Sc$_2$PdCu$_2$ intermetallic [P4/mbm] by DFT-r2SCAN → unscreened free-electron (Drude) plasma energy 4.15 eV, smallest principal Drude plasma energy ħω_p 3.88 eV, lowest plasmon energy 12.53 eV, plasmonic quality factor −ε$_1$/ε$_2$ at 633 nm 0.68, solar energy absorption of an opaque layer 39 %, luminous transmittance of a 10 nm thick film 43 %
TiNb$_3$ intermetallic [P4/mmm] by DFT-r2SCAN → unscreened free-electron (Drude) plasma energy 6.19 eV, smallest principal Drude plasma energy ħω_p 5.82 eV, lowest plasmon energy 10.54 eV, plasmonic quality factor −ε$_1$/ε$_2$ at 633 nm 0.31, solar energy absorption of an opaque layer 32 %, luminous transmittance of a 10 nm thick film 26 %
TiSbS$_4$ [C2/m] by r²SCAN+rVV10 → unscreened free-electron (Drude) plasma energy 2.86 eV, smallest principal Drude plasma energy ħω_p 0.97 eV, lowest plasmon energy 0.88 eV, interband absorption edge 0.89 eV, spectral width of the transmission window above the plasmon 0.00 eV, solar energy absorption of an opaque layer 66 %
NiAu2Sn4 [R-3m] by DFT-r2SCAN → unscreened free-electron (Drude) plasma energy 5.90 eV, smallest principal Drude plasma energy ħω_p 5.25 eV, lowest plasmon energy 13.88 eV, plasmonic quality factor −ε$_1$/ε$_2$ at 633 nm 0.28, solar energy absorption of an opaque layer 28 %, luminous transmittance of a 10 nm thick film 15 %
BiSn$_4$Te$_3$ (bismuth tin telluride) [I4/mmm] by r²SCAN+rVV10 → unscreened free-electron (Drude) plasma energy 4.03 eV, smallest principal Drude plasma energy ħω_p 3.25 eV, lowest plasmon energy 5.56 eV, plasmonic quality factor −ε$_1$/ε$_2$ at 633 nm 0.68, solar energy absorption of an opaque layer 27 %, luminous transmittance of a 10 nm thick film 12 %
Ca$_2$PtGaO$_6$ (calcium platinum gallium oxide) [P2$_1$/c] by DFT-r2SCAN → unscreened free-electron (Drude) plasma energy 1.71 eV, lowest plasmon energy 0.99 eV, spectral width of the transmission window above the plasmon 0.25 eV, solar energy absorption of an opaque layer 78 %, luminous transmittance of a 10 nm thick film 88 %, energy width ΔE of the hyperbolic window 0.00 eV
RhSe$_4$ (rhodium selenide) [P2$_1$/c] by r²SCAN+rVV10 → unscreened free-electron (Drude) plasma energy 2.22 eV, smallest principal Drude plasma energy ħω_p 0.88 eV, lowest plasmon energy 20.21 eV, solar energy absorption of an opaque layer 59 %, luminous transmittance of a 10 nm thick film 26 %, energy width ΔE of the hyperbolic window 0.09 eV
MgIr$_6$P$_4$ (magnesium iridium phosphide) [P$\bar{6}$m2] by DFT-r2SCAN → unscreened free-electron (Drude) plasma energy 2.75 eV, smallest principal Drude plasma energy ħω_p 2.53 eV, solar energy absorption of an opaque layer 53 %, luminous transmittance of a 10 nm thick film 24 %, energy width ΔE of the hyperbolic window 0.00 eV, avg. Im ε$_{inter}$ for λ from 800 to 2500 nm 23
AuIn$_4$S$_3$ (gold indium sulfide) [Pmmn] by r²SCAN+rVV10 → unscreened free-electron (Drude) plasma energy 2.48 eV, smallest principal Drude plasma energy ħω_p 1.01 eV, lowest plasmon energy 13.99 eV, solar energy absorption of an opaque layer 57 %, luminous transmittance of a 10 nm thick film 37 %, energy width ΔE of the hyperbolic window 0.01 eV
YPt$_{10}$Bi intermetallic [Pmmm] by DFT-r2SCAN → unscreened free-electron (Drude) plasma energy 4.51 eV, smallest principal Drude plasma energy ħω_p 4.06 eV, plasmonic quality factor −ε$_1$/ε$_2$ at 633 nm 0.29, solar energy absorption of an opaque layer 33 %, luminous transmittance of a 10 nm thick film 19 %, energy width ΔE of the hyperbolic window 0.00 eV
ZrGaGe (zirconium gallium germanide) [Cmcm] by DFT-r2SCAN → unscreened free-electron (Drude) plasma energy 4.85 eV, smallest principal Drude plasma energy ħω_p 3.89 eV, lowest plasmon energy 16.96 eV, solar energy absorption of an opaque layer 45 %, luminous transmittance of a 10 nm thick film 18 %, energy width ΔE of the hyperbolic window 0.00 eV
Cu$_6$Ga$_6$Sn intermetallic [Immm] by DFT-r2SCAN → unscreened free-electron (Drude) plasma energy 6.80 eV, smallest principal Drude plasma energy ħω_p 6.64 eV, lowest plasmon energy 14.71 eV, plasmonic quality factor −ε$_1$/ε$_2$ at 633 nm 0.79, solar energy absorption of an opaque layer 21 %, luminous transmittance of a 10 nm thick film 12 %
Sc4SeS4 [C2/m] by DFT-r2SCAN → unscreened free-electron (Drude) plasma energy 3.42 eV, smallest principal Drude plasma energy ħω_p 3.03 eV, lowest plasmon energy 19.20 eV, solar energy absorption of an opaque layer 64 %, luminous transmittance of a 10 nm thick film 85 %, energy width ΔE of the hyperbolic window 0.00 eV
ScPdAuIn intermetallic [F$\bar{4}$3m] by DFT-r2SCAN → unscreened free-electron (Drude) plasma energy 5.69 eV, lowest plasmon energy 11.82 eV, plasmonic quality factor −ε$_1$/ε$_2$ at 633 nm 0.96, solar energy absorption of an opaque layer 36 %, luminous transmittance of a 10 nm thick film 52 %, avg. Im ε$_{inter}$ for λ from 800 to 2500 nm 33
LaNiPdSbAs [P4/nmm] by DFT-r2SCAN → unscreened free-electron (Drude) plasma energy 3.62 eV, smallest principal Drude plasma energy ħω_p 3.35 eV, lowest plasmon energy 14.31 eV, solar energy absorption of an opaque layer 47 %, luminous transmittance of a 10 nm thick film 31 %, energy width ΔE of the hyperbolic window 0.00 eV
La$_2$Au$_2$Si$_3$ (lanthanum gold silicide) [Cmcm] by DFT-r2SCAN → unscreened free-electron (Drude) plasma energy 2.56 eV, smallest principal Drude plasma energy ħω_p 1.78 eV, lowest plasmon energy 14.04 eV, solar energy absorption of an opaque layer 46 %, luminous transmittance of a 10 nm thick film 21 %, energy width ΔE of the hyperbolic window 0.00 eV
TaPd7 [I4/mmm] by DFT-r2SCAN → unscreened free-electron (Drude) plasma energy 3.94 eV, smallest principal Drude plasma energy ħω_p 3.74 eV, lowest plasmon energy 8.64 eV, plasmonic quality factor −ε$_1$/ε$_2$ at 633 nm 0.34, solar energy absorption of an opaque layer 35 %, luminous transmittance of a 10 nm thick film 16 %
Sc$_2$AuAl intermetallic [P4/mmm] by DFT-r2SCAN → unscreened free-electron (Drude) plasma energy 4.22 eV, smallest principal Drude plasma energy ħω_p 3.97 eV, lowest plasmon energy 12.80 eV, plasmonic quality factor −ε$_1$/ε$_2$ at 633 nm 0.18, solar energy absorption of an opaque layer 44 %, luminous transmittance of a 10 nm thick film 30 %
Zr$_2$MoB$_6$ (zirconium molybdenum boride) [P6/mmm] by DFT-r2SCAN → unscreened free-electron (Drude) plasma energy 5.90 eV, smallest principal Drude plasma energy ħω_p 5.67 eV, lowest plasmon energy 21.50 eV, plasmonic quality factor −ε$_1$/ε$_2$ at 633 nm 0.08, solar energy absorption of an opaque layer 40 %, luminous transmittance of a 10 nm thick film 30 %
Ba$_2$IrZn intermetallic [Amm2] by DFT-r2SCAN → unscreened free-electron (Drude) plasma energy 3.18 eV, smallest principal Drude plasma energy ħω_p 2.00 eV, lowest plasmon energy 8.14 eV, solar energy absorption of an opaque layer 50 %, luminous transmittance of a 10 nm thick film 32 %, energy width ΔE of the hyperbolic window 0.00 eV
BaRh2Si2 [Fddd] by DFT-r2SCAN → unscreened free-electron (Drude) plasma energy 3.63 eV, smallest principal Drude plasma energy ħω_p 2.37 eV, lowest plasmon energy 12.19 eV, solar energy absorption of an opaque layer 48 %, luminous transmittance of a 10 nm thick film 43 %, energy width ΔE of the hyperbolic window 0.00 eV
Y$_4$CPSe$_2$ [P2/m] by DFT-r2SCAN → unscreened free-electron (Drude) plasma energy 3.58 eV, smallest principal Drude plasma energy ħω_p 3.21 eV, lowest plasmon energy 1.23 eV, spectral width of the transmission window above the plasmon 0.32 eV, solar energy absorption of an opaque layer 66 %, luminous transmittance of a 10 nm thick film 51 %
ZnIn intermetallic [P6$_3$/mmc] by DFT-r2SCAN → unscreened free-electron (Drude) plasma energy 8.36 eV, smallest principal Drude plasma energy ħω_p 8.19 eV, lowest plasmon energy 11.41 eV, plasmonic quality factor −ε$_1$/ε$_2$ at 633 nm 1.8, solar energy absorption of an opaque layer 16 %, luminous transmittance of a 10 nm thick film 14 %
La$_3$Ag$_2$Sn$_4$ intermetallic [C2/m] by DFT-r2SCAN → unscreened free-electron (Drude) plasma energy 2.62 eV, smallest principal Drude plasma energy ħω_p 1.89 eV, lowest plasmon energy 12.00 eV, solar energy absorption of an opaque layer 49 %, luminous transmittance of a 10 nm thick film 27 %, energy width ΔE of the hyperbolic window 0.00 eV
Ti$_3$VC$_2$Sb$_2$ [P3m1] by DFT-r2SCAN → unscreened free-electron (Drude) plasma energy 4.23 eV, smallest principal Drude plasma energy ħω_p 2.77 eV, lowest plasmon energy 17.10 eV, plasmonic quality factor −ε$_1$/ε$_2$ at 633 nm 0.22, solar energy absorption of an opaque layer 43 %, luminous transmittance of a 10 nm thick film 30 %
Ca6Cu2Al [Immm] by DFT-r2SCAN → unscreened free-electron (Drude) plasma energy 2.29 eV, smallest principal Drude plasma energy ħω_p 1.73 eV, lowest plasmon energy 10.18 eV, plasmonic quality factor −ε$_1$/ε$_2$ at 633 nm 0.86, solar energy absorption of an opaque layer 34 %, luminous transmittance of a 10 nm thick film 45 %
Ba$_3$Au$_2$ intermetallic [R$\bar{3}$c] by DFT-r2SCAN → unscreened free-electron (Drude) plasma energy 2.01 eV, smallest principal Drude plasma energy ħω_p 1.86 eV, lowest plasmon energy 3.15 eV, spectral width of the transmission window above the plasmon 0.35 eV, plasmonic quality factor −ε$_1$/ε$_2$ at 633 nm 1.2, solar energy absorption of an opaque layer 41 %
LaAg$_3$ intermetallic [Cmcm] by DFT-r2SCAN → unscreened free-electron (Drude) plasma energy 4.05 eV, smallest principal Drude plasma energy ħω_p 2.76 eV, lowest plasmon energy 9.34 eV, plasmonic quality factor −ε$_1$/ε$_2$ at 633 nm 0.65, solar energy absorption of an opaque layer 37 %, luminous transmittance of a 10 nm thick film 36 %